DFT results

| Crystal | Symmetry | Theory | Result |
|---|---|---|---|
| LiLaTi2O6 | R3, No. 146 | DFT (r2SCAN) | maximum zone-center phonon frequency without the nonanalytic correction 827 cm^-1; phonon frequency ω of the strongest Raman-active mode with 120 < ω < 400 cm⁻¹ 284 cm^-1; Raman efficiency of the most intense line between 120 and 400 cm⁻¹ 1128.6 10⁻⁹ per cm and steradian; total Raman dS/dΩ (non-LO modes, 120–400 cm⁻¹) 4417.2 10⁻⁹ per cm and steradian; integrated intensity of the strongest Raman peak between 120 and 400 cm⁻¹ relative to the whole spectrum 19 % |
| KAlBr4 | P212121 | DFT (r2SCAN) | maximum zone-center phonon frequency without the nonanalytic correction 421 cm^-1; phonon frequency ω of the strongest Raman-active mode with 120 < ω < 400 cm⁻¹ 209 cm^-1; Raman efficiency of the most intense line between 120 and 400 cm⁻¹ 110.2 10⁻⁹ per cm and steradian; total Raman dS/dΩ (non-LO modes, 120–400 cm⁻¹) 117.1 10⁻⁹ per cm and steradian; integrated intensity of the strongest Raman peak between 120 and 400 cm⁻¹ relative to the whole spectrum 43 % |
| AlAsO4 | I-4 | r2SCAN+rVV10 | maximum zone-center phonon frequency without the nonanalytic correction 969 cm^-1; phonon frequency ω of the strongest Raman-active mode with 120 < ω < 400 cm⁻¹ 382 cm^-1; Raman efficiency of the most intense line between 120 and 400 cm⁻¹ 110.1 10⁻⁹ per cm and steradian; total Raman dS/dΩ (non-LO modes, 120–400 cm⁻¹) 148.9 10⁻⁹ per cm and steradian; integrated intensity of the strongest Raman peak between 120 and 400 cm⁻¹ relative to the whole spectrum 51 % |
| ScIrH3 | Cmcm | DFT (r2SCAN) | maximum zone-center phonon frequency without the nonanalytic correction 1962 cm^-1; min. optical phonon freq. 117 cm^-1; vibrational frequency of hydrogen moving in phase with its own copies 1201 cm^-1 |
| Ta4NiH5 | I-4m2, No. 119 | DFT (r2SCAN) | maximum zone-center phonon frequency without the nonanalytic correction 1457 cm^-1; min. optical phonon freq. 61 cm^-1; vibrational frequency of hydrogen moving in phase with its own copies 1278 cm^-1 |
| Li2LaPd | Cmcm, No. 63 | DFT (r2SCAN) | maximum zone-center phonon frequency without the nonanalytic correction 371 cm^-1; min. optical phonon freq. 42 cm^-1; vibrational frequency of lanthanum moving in phase with its own copies 71 cm^-1 |